First-principles data

Task: estimate the DD-r2SCANH result for Sr2LaTaO6 [R-3].
Answer: calculated smallest direct gap 6.319 eV and median energy of the optical transitions 10.84 eV

Q: What does HSE06 give for InGa5AlSb7 [R3m]?
A: The calculated smallest direct gap is 0.588 eV.

Q: What does evGW0@r2SCAN give for Pb2SBr2 [R-3m]?
A: The calculated smallest direct gap is 2.382 eV.

Q: What does B1WC give for In4Bi2Se9 [P-1]?
A: The calculated smallest direct gap is 1.788 eV.

Q: What does HSE06 give for Cs5AgCl4 [I4/mmm] (uniaxial [001] strain of +1.6%, laterally clamped)?
A: The calculated smallest direct gap is 1.892 eV, the energy relative to the unstrained cell is 0.773 meV/atom and the uniaxial stress, positive in tension is 0.323 GPa.

Q: What does HSE06 give for Mg6GeO8 [Fm-3m]?
A: The calculated smallest direct gap is 6.244 eV.

Task: estimate the RS-DDH result for KLaSn2O6 [Imm2].
Answer: calculated smallest direct gap 3.936 eV

Task: estimate the PBE0 result for KAgGa2S4 [I-42m].
Answer: calculated smallest direct gap 2.828 eV

Task: estimate the LDA result for GaAl2BAs4 [P3m1] (remark: doubtful: the gap is so narrow that the bands may be crossed or inverted).
Answer: calculated smallest direct gap 0.109 eV

Task: estimate the r2SCAN-L result for SnTi2Se6 [C2/m] (remark: doubtful: the gap is so narrow that the bands may be crossed or inverted).
Answer: calculated smallest direct gap 0.323 eV

Q: What does r2SCAN give for Mg2Sn2P3Sb [C2]?
A: The calculated smallest direct gap is 1.215 eV.

Task: estimate the r2SCAN result for Pd3P2O8 [P-1].
Answer: calculated smallest direct gap 1.059 eV